Crystal  Symmetry  Method  Remark  net spin moment [μ_B/atom]
In1 Ni2 S1 Se2  Cc, no. 9  r2SCAN  -  0.0
Co3 Pd4 Sc3 Sn4 Zr1  R3m, no. 160  r2SCAN  the magnetic order is undecided  0.1
Mo1 O6 Zr2  P1̄, no. 2  r2SCAN+U  the magnetic order is undecided  0.2
Al4 Fe1 Y1  P2₁/m, no. 11  r2SCAN  -  0.0